At the r2SCAN level, TiNb3 [Fm-3m, cubic] shows a real permittivity ε′ at 633 nm of -4.0 and an imaginary part of the relative permittivity at 633 nm of 16.

According to r2SCAN+rVV10 with HSE06 band edges, Pnma NiSi(001) on P-421m BaSe3(001) (remark: this method failed a lab check: a barrier's change between two metals on one substrate) has an electron Schottky barrier of 0.973 eV and a hole Schottky barrier of 0.885 eV.

At the r2SCAN level, LaZrCu2 [P4/mmm, tetragonal] shows a Fermi-level density of states of 0.86 per eV per atom.

According to r2SCAN, Ca2Ni4InSn3 [P-4m2, tetragonal] has a real permittivity ε′ at 633 nm of -6.8 and an imaginary part of the relative permittivity at 633 nm of 14.

According to r2SCAN+U, CaMnGeO4 [Pnma, orthorhombic] (remark: without LO-TO splitting) has a highest phonon wavenumber at q = 0 (without LO–TO splitting) of 760 1/cm.

According to r2SCAN+rVV10, Ba3LaTe4 [Cmmm, orthorhombic] has an unscreened Drude plasma frequency ħω_p of 2.70 eV, a smallest eigenvalue of the unscreened plasma frequency tensor of 2.58 eV, a lowest-energy plasmon of 10.89 eV, an interband threshold energy E_ib of 0.53 eV, an absorptance averaged over the solar spectrum in the opaque limit of 77 % and a T_lum (film thickness 10 nm) of 90 %.

At the r2SCAN+rVV10 level, C6H13Cl2NO5 [P21, monoclinic] shows a main component V_zz of the EFG tensor at N of 2.37 ×10²¹ V/m², an EFG asymmetry parameter η at the N site of 0.09, a magnitude of the N quadrupole coupling constant of 1.17 MHz and a highest-frequency N NQR line of 0.906 MHz.

According to r2SCAN+rVV10, Th6PSe3S2 [C2/m, monoclinic] has a CIELAB lightness of 83, a CIELAB red-green coordinate a* of -3, a CIELAB yellow-blue coordinate b* of 40 and a chroma (C*_ab) of 40.

According to PET-MAD-S 1.6 (machine-learned potential), FrK2F3 [P-3m1, trigonal] (+1.2% uniaxial deformation along [0001]) has a lowest Γ-point phonon frequency excluding acoustic modes (imaginary reported as negative) of -42.73 1/cm.

At the r2SCAN level, MnFe3 [Imm2] shows a mean net atomic charge of Mn from Bader analysis of 0.21 e and a mean net atomic charge of Fe from Bader analysis of -0.07 e.

According to HSE06, a (101)-oriented surface of CuInSeS [I212121, orthorhombic] (terminated by Cu over Se, from the bulk band edges) has a valence band maximum below the vacuum level of 5.7 eV.

At the r2SCAN level, BaPd3Sn2 [P6mm] shows a N_5d(E_F) of Ba in states/(eV·Ba atom) of 0.45, a N_4d(E_F) of Pd in states/(eV·Pd atom) of 0.17, a N_5s(E_F) of Sn in states/(eV·Sn atom) of 0.082 and a N_5p(E_F) of Sn in states/(eV·Sn atom) of 0.39.